1. LaMgAuZn2 in Imm2: DFT (r2SCAN) bare plasma frequency ωpl 5.20 eV, rms electron group velocity at EF 6.26 ×10⁵ m/s, ρ·λ 11.9 ×10⁻¹⁶ Ω m², lowest plasma frequency ωp 4.36 eV, highest plasma frequency ωp in any direction 5.64 eV, resistivity × MFP along the best axis 10.0 ×10⁻¹⁶ Ω m²